DFT results

With r2SCAN, we obtain for double perovskite Sr₂CuOsO₆ an atomic volume of 12.3 Å3/atom.
With r2SCAN, we obtain for Au1 Fe2 Pd6 (space group C2/m, monoclinic) an elastic stiffness C11 of 252 GPa, an elastic stiffness C12 of 162 GPa, an elastic stiffness C13 of 123 GPa, an elastic stiffness C22 of 214 GPa, an elastic stiffness C23 of 162 GPa and an elastic stiffness C33 of 249 GPa.
With r2SCAN+rVV10 with dielectric-dependent hybrid r2SCAN band edges, we obtain for a film of CuAlS₂(110) on cubic ZnS(110) a valence band offset of the film with respect to the substrate of 0.85 eV.
Calculations on Gd2 Mo1 O6 (space group I-42m, tetragonal) with PBEsol yield a largest local magnetic moment (spin contribution) of 6.783 Bohr magnetons.
With r2SCAN, we obtain for the Mo1 Nb3 O8(0 1 0) surface (space group Cm, monoclinic) (Mo1 Nb3 O8 termination above Mo1 Nb3 O8) an E_surf of 0.77 J/m^2.
With r2SCAN, we obtain for Cu1 Ni1 Pt2 (space group R-3m, rhombohedral) a mean interband ε″ (800–2500 nm) of 42.
Calculations on Ga4 Nb2 Ti1 (space group I4/mmm, tetragonal) with r2SCAN yield an optical reflectivity R at 450 nm of 51 %, an optical reflectivity R at 550 nm of 51 %, an optical reflectivity R at 633 nm of 52 % and an optical reflectivity R at 650 nm of 52 %.
With r2SCAN shifted to the HSE06 gap with spin–orbit coupling, we obtain for Bi1 F5 Sr1 (space group Pbcm, orthorhombic) a static refractive index n(0) of 1.64, a high-frequency dielectric constant ε∞ of 2.70, a n(589 nm) of 1.66, a long-wavelength birefringence of 0.043, a Δn(589 nm) of 0.046 and a νd of 46.
Calculations on the Ba2 Nb1 O6 Y1(1 1 0) surface (space group Fm-3m, cubic) (2 O termination above Ba₂YNbO₂) with r2SCAN yield an E_surf of 1.42 J/m^2.
With r2SCAN, we obtain for Al2 La1 Rh2 (space group P4/nmm, tetragonal) a La 5d projected DOS at the Fermi level (states/eV per La atom) of 0.57, a La 4f projected DOS at the Fermi level (states/eV per La atom) of 0.066, a Rh 4d projected DOS at the Fermi level (states/eV per Rh atom) of 0.31 and an Al 3p projected DOS at the Fermi level (states/eV per Al atom) of 0.38.
Calculations on Co1 Cu1 Se4 (space group P2₁/c, monoclinic) with r2SCAN (remark: metallic, and in good metals electrons carry most of the heat) yield a bulk modulus divided by modulus of rigidity of 1.89, a longitudinal wave velocity of 4.56 km s⁻¹, a transverse speed of sound of 2.54 km s⁻¹, an average speed of sound of 2.83 km s⁻¹, a characteristic Debye temperature Θ of 322 K and a theoretical minimum κL of 0.78 W/mK.
Calculations on interstitial Mg in MgCdO2 (space group R-3m) with HSE06 (remark: further charges may be stable) yield a (+2/+1) CTL above the VBM of 2.62 eV and a (+2/+1) CTL below the CBM of 0.31 eV.
With r2SCAN on a learned potential's paths, we obtain for sulfur vacancy diffusion in S1 Ti1 (space group P-6m2, hexagonal) (path: the easiest) a migration barrier Em of 3.32 eV.
With MACE-MPA-0 (machine-learned potential), we obtain for O4 Rh1 Ta1 (space group P2/c, monoclinic) a Hill-averaged shear modulus GH of 64.85 GPa, a VRH-averaged elastic modulus E of 174.7 GPa, a Poisson's ratio from the Hill-averaged bulk and shear moduli of 0.347, a longitudinal sound velocity vl (polycrystalline) of 5.742 km s⁻¹, a polycrystalline transverse sound velocity of 2.777 km s⁻¹ and a Debye temperature from elastic wave velocities of 412.3 K.
Calculations on Mg1 S3 Te2 Zn4 (space group Imm2, orthorhombic) with HSE06 yield a lowest zone-center optical phonon frequency (negative if imaginary) of 42.35 cm-1.
With r2SCAN+rVV10, we obtain for Ba3 Lu1 S6 Y1 (space group R-3c, rhombohedral) an atomic volume of 27.0 Å3/atom.
With r2SCAN+U, we obtain for Cs2 Cu1 O8 Se2 (space group P-1, triclinic) a magnetic moment of 0.00 μB per atom.
Calculations on Ag1 Al2 Sc4 Zn1 (space group R-3m, rhombohedral) with r2SCAN yield a modulus of elasticity in shear of 47.0 GPa, an elastic modulus (E) of 119 GPa, a Poisson coefficient of 0.26, a D_calc of 4.34 g/cc, a bulk modulus under hydrostatic loading of 83.0 GPa and an elastic anisotropy index Aᵁ of 1.9.
Calculations on H1 Ho1 O1 (space group F-43m, cubic) with r2SCAN yield a peak center of the strongest Raman line of 1119 cm-1 and a ⟨ε∞⟩ of 4.43.
Calculations on Ba6 O1 Rh1 (space group P-31m, trigonal) with r2SCAN+rVV10 yield an E_f of -0.73 eV/atom.
Calculations on Sc4 Zr5 (space group P-6m2, hexagonal) with r2SCAN yield a bulk modulus B0 of 77 GPa.
With PBEsol, we obtain for Fe3 Mn2 (space group C2/m, monoclinic) an E_f of 0.07 eV/atom.
With r2SCAN with HSE06 band edges, we obtain for La on Sr's site in Sr5Ge2N6 (space group C2/c) (site 8f at 0.16 0.41 0.72, in equilibrium with the phases into which the crystal would decompose) a formation energy with the Fermi level at midgap of -0.02 eV.
Calculations on Bi2 Ca1 Rh1 (space group P4/nmm, tetragonal) with r2SCAN+rVV10 yield a per-atom electron population of the occupied Rh(4d) states of 8.5, a mean energy of the filled rhodium 4d states measured from the Fermi level of -2.50 eV, a per-atom electron population of the occupied Bi(6s) states of 1.8, a mean energy of the filled bismuth 6s states measured from the Fermi level of -11.15 eV, a per-atom electron population of the occupied Bi(6p) states of 3.6 and a mean energy of the filled bismuth 6p states measured from the Fermi level of -2.90 eV.